At the r²SCAN with HSE06 band edges level, a zirconium substitutional on samarium (ZrSm) in CsSmC2O6 (#15) shows a unpaired electrons outside 4f shells (charge +1) of 0.00 and a unpaired electrons outside 4f shells (charge 0) of 1.
At the r²SCAN level, YScIn2O6 (R3) shows an electronic permittivity of 4.23, an ionic permittivity of 10.3, a refractive index of 2.06, a birefringence of 0.054, a reflectance below the gap of 0.119 and an electronic polarisability of 16.0 Å³ per formula unit.
According to r²SCAN+rVV10, C8H2Cu2N12O (#15) has an energy above hull of 391 meV/atom, a cohesive energy of 5.17 eV/atom and a density of 2.16 g/cm³.
According to HSE06, Mg on Cu's site in BiCuPdSe3 (P212121) (remark: further charges may be stable) has a transition level above valence band (+1/0) of 1.00 eV and a transition level below conduction band (+1/0) of 0.00 eV.
According to r²SCAN, ω-Zr (absolute temperature 600 K) (remark: metallic, and in good metals electrons carry most of the heat; by r2SCAN, their part is 18 W/(m K) at 300 K; the lattice part leaves out scattering by electrons, so may be too high) has a lattice thermal conductivity (a) of 4.1 W/(m K), a lattice thermal conductivity (b) of 4.1 W/(m K) and a lattice thermal conductivity (c) of 8.7 W/(m K).
At the r²SCAN+rVV10 with HSE06 band edges level, Mg2Sn(111) [Fm-3m] covered by Cu3Sn(100) [Pmmn] (remark: this method failed a lab check: a barrier's change between two metals on one substrate) shows an electron barrier of -0.07 eV and a hole barrier of 0.11 eV.
According to r²SCAN, Cu3RhY4 (#25) has a nearest neighbours (Cu–Cu) of 2.62 Å, a nearest neighbours (Rh–Cu) of 2.72 Å, a nearest neighbours (Y–Rh) of 2.84 Å and a nearest neighbours (Y–Cu) of 2.87 Å.
At the r²SCAN level, a dilute Bi impurity in Zr3Se (#62) (remark: it replaces Se) shows a heat of solution at saturation of 0.55 eV and a change of volume of 13.5 Å³ per solute atom.
According to r²SCAN + SOC, n-type conduction in AlGaMgSe4 (#82) has a highest power factor over relaxation time (with a coefficient of at least 100 microvolt per K, 300 K) of 3.0 ×10¹⁰ W/(m K² s).
At the r²SCAN level, HfZr2Ga (P4/mmm) shows a volume of 20.3 Å³ per atom.
At the HSE06 + SOC level, holes in KNaTiO3 (C2/c) shows a Seebeck coefficient at 600 K (doping 1e+18 per cm³) of 758 μV/K, a Seebeck coefficient at 600 K (doping 1e+19 per cm³) of 560 μV/K, a Seebeck coefficient at 600 K (doping 1e+20 per cm³) of 363 μV/K and a Seebeck coefficient at 600 K (doping 1e+21 per cm³) of 183 μV/K.
According to r²SCAN, ScAu3O6 (#2) (absolute temperature 600 K) has a median free path (heat carriers) of 16 nm, a median speed (heat carriers) of 2.7 km/s and a median lifetime (heat carriers) of 5.6 ps.
According to r²SCAN+rVV10, La6GeP2Se3 (#12) has a mean interband ε2 from 800 to 2500 nm of 2.9.
At the r²SCAN level, Sr4Zr3O10 (Pbca) shows a gap slope with pressure of 20.0 meV/GPa, a calculated gap slope with log volume of -2.87 eV, a calculated least direct gap slope with log volume of -3.00 eV and a hydrostatic bulk modulus of 144 GPa.
At the EAM (force field) level, PtMo2W (#40) shows a volume of 16.2 Å³ per atom.
At the perturbation theory (r²SCAN) level, HgMg2Te3 (#43) (temperature: 900, bands: hse06, carriers: holes, doping: 19) shows an electronic permittivity, as AMSET was given it of 6.6.